Computed values

| Formula | Space group | Functional | Result |
|---|---|---|---|
| Cr₃OsO₈ | Cmmm | r²SCAN | volume of the conventional unit cell 238.1 Å³; number of formula units Z 2; volume per atom 9.920 Å³ |
| LuSi | Cmcm | r²SCAN | cell volume (8 atoms) 158.4 Å³ |
| tetragonal ZrOS | P4/nmm | PBE | unit cell volume (6 atoms) 83.35 Å³ |
| LiBeN | P2₁/c | r²SCAN | unit cell volume 100.8 Å³; number of atoms in the cell 12; volume per atom 8.402 Å³ |
| CdTiBi₂ | R3̄m | PET-OMat-S (machine-learned potential) | conventional cell volume (hexagonal axes, Z = 3) 318.1 Å³ |
| CoB | Pnma | PET-MAD-S 1.6 (machine-learned potential) | cell volume V 60.24 Å³; number of atoms in the cell 8 |
| Sr₃V₂O₈ | R3̄m | PBEsol | volume of the conventional unit cell (hexagonal axes, 39 atoms) 538.2 Å³ |
| SrAgSn6 | P4/mmm | r²SCAN | unit cell volume 238.6 Å³; number of formula units Z 1; volume per atom 29.83 Å³ |